Calculated properties

## FeNi in No. 187
PW91 results
total magnetic moment per formula unit: 3.31 μB

## RbLiSb$_{2}$O$_{6}$ in No. 148
r²SCAN+rVV10 results
total magnetic moment: 0.00 μB per formula unit

## B$_{7}$PO$_{12}$ in No. 1
PBE results
magnetic moment: 0.00 μB per formula unit

## Ta$_{3}$O$_{2}$ in No. 39
HSE06 results
total magnetic moment per formula unit: 0.00 μB

## TiTa$_{3}$O$_{6}$ in No. 148
r²SCAN+rVV10 results
magnetic moment: 0.00 μB per formula unit

## YSc$_{2}$Mg in No. 71
r²SCAN results
total spin moment: 0.00 μB per formula unit

## (VO)$_{2}$(SeO$_{3}$)$_{2}$·5H$_{2}$O in No. 15
r²SCAN+U+rVV10 results
total spin moment: 0.00 μB per formula unit

## MnPd3O6 in Cmmm
r²SCAN+rVV10 results
remark: other calculations of this phase find no net moment
total magnetic moment per formula unit: 4.49 μB

## V$_{3}$Zn$_{5}$Al$_{4}$ in No. 139
r²SCAN results
total magnetic moment per formula unit: 0.00 μB

## MnPbSb2O8 in Cmmm
optB88-vdW results
remark: another spin order may be lower
magnetic moment: 3.50 μB per formula unit

## NdOI in No. 129
r²SCAN+D3(BJ) results
remark: other calculations of this phase find no net moment
total moment μ$_{tot}$: 3.0 μB per formula unit

## Ti3Ni4Zn in R-3m
r²SCAN results
magnetic moment: 0.00 μB/formula unit